{"formula": "InI3", "case": "2D sheet", "xc": "HLE17", "remark": "doubtful", "hole mass (harmonic mean over directions) [m_e]": 0.945}